Task: estimate the HSE06 result for interstitial Li in rock-salt SrSe (Fm-3m).
Answer: ε(+1/0) − Ev 3.02 eV and Ec − ε(+1/0) 0.05 eV

Task: estimate the r²SCAN+rVV10 with HSE06 band edges result for an interstitial H atom in Ga₅As₃Se₃ (Pmm2).
Answer: ε(+1/−1) − Ev 1.33 eV and Ec − ε(+1/−1) 0.14 eV

Q: What does r²SCAN with HSE06 band edges give for S at the Se position in cubic iron diselenide?
A: The ε(+1/0) − Ev is 1.21 eV and the Ec − ε(+1/0) is 0.38 eV.

Q: What does DD-RSH-CAM give for a vacancy on the As sublattice in SnZnAsP (I2₁2₁2₁)?
A: The ε(+1/0) − Ev is 0.46 eV, the Ec − ε(+1/0) is 0.75 eV, the ε(0/−1) − Ev is 0.71 eV and the Ec − ε(0/−1) is 0.51 eV.

Q: What does r²SCAN with HSE06 band edges give for a Zn interstitial in ordered Mg₀.₂₅Zn₀.₇₅O (Pmn2₁) (remark: further charges may be stable)?
A: The ε(+2/+1) − Ev is 2.97 eV, the Ec − ε(+2/+1) is 0.23 eV, the ε(+1/0) − Ev is 3.15 eV and the Ec − ε(+1/0) is 0.06 eV.

Task: estimate the r²SCAN with HSE06 band edges result for Mg at the Ga position in Ga₃AgAs₂Se₂ (P-4m2) (site 2f at 0.5 0.5 0.26).
Answer: ε(0/−1) − Ev 0.05 eV and Ec − ε(0/−1) 0.89 eV

Task: estimate the HSE06 result for Sn on Ga's site next to Zn on Ga's site in InGaZnO4 (P2/m) (an ordered alloy).
Answer: ε(+1/0) − Ev 0.18 eV and Ec − ε(+1/0) 2.81 eV

Q: What does HSE06 give for S at the O position in amorphous La₂Si₂O₇ (mean over sites) (remark: this method failed its lab check; a learned potential made the glass)?
A: The ε(+2/0) − Ev is 1.89 eV and the Ec − ε(+2/0) is 3.95 eV.

Task: estimate the HSE06 result for Y on Sr's site in Sr4Cu2O7 (P21/c) (site 4e at 0.29 0.22 0.21) (remark: further charges may be stable).
Answer: ε(+1/0) − Ev 1.49 eV and Ec − ε(+1/0) 0.68 eV

Task: estimate the HSE06 result for interstitial H in La3ONS2 (C2/m).
Answer: ε(+1/−1) − Ev 2.36 eV and Ec − ε(+1/−1) 0.57 eV

Q: What does DD-RSH-CAM give for interstitial H in Li4GeO4 (Cmcm)?
A: The ε(+1/−1) − Ev is 6.36 eV and the Ec − ε(+1/−1) is 2.30 eV.

Task: estimate the r²SCAN with HSE06 band edges result for Zr on Y's site in rhombohedral YOF (R-3m).
Answer: ε(+1/0) − Ev 5.53 eV, Ec − ε(+1/0) 1.12 eV, ε(0/−1) − Ev 5.92 eV, Ec − ε(0/−1) 0.72 eV, ε(−1/−2) − Ev 6.32 eV and Ec − ε(−1/−2) 0.33 eV

Task: estimate the DD-RSH-CAM result for an interstitial H atom in barium hexafluoroplumbate (BaPbF₆) (R-3).
Answer: ε(+1/−1) − Ev 6.52 eV and Ec − ε(+1/−1) 1.95 eV

Task: estimate the r²SCAN+rVV10 with HSE06 band edges result for F at the Te position in ZnCd₂Te₃ (Cc) (site 4a at 0.14 0.08 0.38).
Answer: ε(+1/−1) − Ev 1.05 eV and Ec − ε(+1/−1) 0.71 eV

Task: estimate the r²SCAN+rVV10 with HSE06 band edges result for an In-on-Bi antisite in InBiS₃ (Pnma) (remark: further charges may be stable).
Answer: ε(+2/0) − Ev 0.09 eV, Ec − ε(+2/0) 2.08 eV, ε(0/−1) − Ev 2.04 eV, Ec − ε(0/−1) 0.14 eV, ε(−1/−2) − Ev 2.11 eV and Ec − ε(−1/−2) 0.06 eV

Task: estimate the r²SCAN+rVV10 with HSE06 band edges result for Pm on Y's site in YGaS3 (Ama2) (remark: 4f levels left out).
Answer: ε(+1/0) − Ev 0.15 eV and Ec − ε(+1/0) 2.70 eV

Task: estimate the HSE06 result for a complex of N at the O position and a vacancy on the Y sublattice in cubic yttrium oxide (Ia-3) (remark: N_O–v_Y(-4) may not be converged).
Answer: ε(−3/−4) − Ev 4.07 eV and Ec − ε(−3/−4) 1.59 eV

Task: estimate the HSE06 result for Cl at the O position in amorphous Sc₂O₃ (mean over sites) (remark: this method failed its lab check; a learned potential made the glass; the carrier often lies away from the defect).
Answer: ε(+1/0) − Ev 4.80 eV, Ec − ε(+1/0) 0.68 eV, ε(0/−1) − Ev 4.98 eV, Ec − ε(0/−1) 0.51 eV, ε(+1/−1) − Ev 4.89 eV and Ec − ε(+1/−1) 0.59 eV

Q: What does r²SCAN+rVV10 with HSE06 band edges give for I at the As position in indium arsenide (InAs) (remark: further charges may be stable)?
A: The ε(+2/+1) − Ev is 0.41 eV, the Ec − ε(+2/+1) is 0.01 eV, the ε(+1/0) − Ev is 0.42 eV and the Ec − ε(+1/0) is 0.00 eV.

Q: What does HSE06 give for F at the Se position in InSe₃ (P1) (site 1a at 0.56 0.9 0.86)?
A: The ε(+1/−1) − Ev is 0.69 eV and the Ec − ε(+1/−1) is 0.71 eV.

Task: estimate the PBE0 result for Al on Zr's site next to N on O's site in monoclinic ZrO2 (P21/c).
Answer: ε(+3/+2) − Ev 2.09 eV

Q: What does r²SCAN with HSE06 band edges give for Li on Ti's site in anatase TiO2 (I41/amd)?
A: The ε(+2/0) − Ev is 0.82 eV and the Ec − ε(+2/0) is 2.82 eV.

Task: estimate the HSE06 result for a complex of a vacancy on the Ge sublattice and a vacancy on the O sublattice in hexagonal germanium dioxide (remark: the host may rearrange around v_Ge–v_O(-4); v_Ge–v_O(-4) may not be converged; v_Ge–v_O can rearrange into a lower defect).
Answer: ε(−2/−4) − Ev 5.42 eV and Ec − ε(−2/−4) 0.05 eV

Task: estimate the r²SCAN+rVV10 with HSE06 band edges result for a Ca-on-Sb antisite in AgCaSbTe₃ (P2₁/m).
Answer: ε(0/−1) − Ev 0.00 eV and Ec − ε(0/−1) 1.21 eV

Q: What does HSE06 give for an interstitial H atom in Zn₃TeSe₂ (Cc)?
A: The ε(+1/−1) − Ev is 1.38 eV and the Ec − ε(+1/−1) is 0.89 eV.

Q: What does PBE0 give for a complex of C at the O position and an interstitial K atom in low quartz (silica) (remark: C_O–K_i(+2) may not be converged)?
A: The ε(+2/+1) − Ev is 2.06 eV.

Q: What does HSE06 give for an interstitial H atom in TaI₂Cl₃ (P-1)?
A: The ε(+1/0) − Ev is 1.68 eV, the Ec − ε(+1/0) is 0.77 eV, the ε(0/−1) − Ev is 2.09 eV and the Ec − ε(0/−1) is 0.35 eV.

Q: What does HSE06 give for an interstitial W atom in aluminum nitride (AlN) (remark: further charges may be stable)?
A: The ε(+4/+3) − Ev is 1.13 eV, the Ec − ε(+4/+3) is 4.47 eV, the ε(+2/+1) − Ev is 2.94 eV and the Ec − ε(+2/+1) is 2.66 eV.

Q: What does r²SCAN+rVV10 with HSE06 band edges give for a vacancy on the Mo sublattice in 2H-molybdenum diselenide (P6₃/mmc) (remark: The perfect crystal gains by a distortion that a defect or a carrier set off in another calculation, so it is probably unstable at 0 K, and these numbers are for the undistorted form)?
A: The ε(+1/0) − Ev is 0.14 eV, the Ec − ε(+1/0) is 1.33 eV, the ε(0/−1) − Ev is 0.46 eV, the Ec − ε(0/−1) is 1.01 eV, the ε(−1/−2) − Ev is 1.06 eV and the Ec − ε(−1/−2) is 0.42 eV.

Q: What does DD-RSH-CAM give for interstitial Zn in ZnWO4 (P2/c) (remark: further charges may be stable)?
A: The ε(+2/+1) − Ev is 4.23 eV and the Ec − ε(+2/+1) is 1.25 eV.

Q: What does r²SCAN with HSE06 band edges give for C on N's site in ScAl3N4 (Cm) (site 2a at 0.3 0 0.29)?
A: The ε(+3/+1) − Ev is 0.77 eV, the Ec − ε(+3/+1) is 4.26 eV, the ε(+1/0) − Ev is 0.99 eV, the Ec − ε(+1/0) is 4.04 eV, the ε(0/−1) − Ev is 1.79 eV and the Ec − ε(0/−1) is 3.24 eV.

Q: What does DD-RSH-CAM give for an Ag interstitial in AgBS₂ (R3c)?
A: The ε(+1/−1) − Ev is 2.73 eV and the Ec − ε(+1/−1) is 1.13 eV.